Within r2SCAN, CuGaI4 (I-4) is found to have a lowest optical phonon at the zone centre (negative if imaginary) of 38.66 cm⁻¹.

Within PBEsol, Zr4Si2CN (P-3m1) is found to have a lowest optical phonon at the zone centre (negative if imaginary) of 87.09 cm⁻¹.

HfO2 (Pbcn) was studied in r2SCAN, where its lowest optical phonon at the zone centre (negative if imaginary) equals 104.9 cm⁻¹.

Within EAM (force field), Ti2Ni (I4/mmm) is found to have a lowest optical phonon at the zone centre (negative if imaginary) of 211.9 cm⁻¹.

NbAg4 (R-3m) was studied in PET-OMat-S (machine-learned potential), where its lowest optical phonon at the zone centre (negative if imaginary) equals 40.74 cm⁻¹.

P (elemental phosphorus) (R-3m) (external pressure of 6 GPa) was studied in LDA, where its lowest optical phonon at the zone centre (negative if imaginary) equals 103.2 cm⁻¹.

ordered ScGa0.5Al1.5 (R-3m) was studied in MACE-MPA-0 (machine-learned potential), where its lowest optical phonon at the zone centre (negative if imaginary) equals 99.64 cm⁻¹.

Within PBEsol, CuS (P63mc) (-2.4% biaxial strain in the (0001) plane) is found to have a lowest optical phonon at the zone centre (negative if imaginary) of 28.00 cm⁻¹.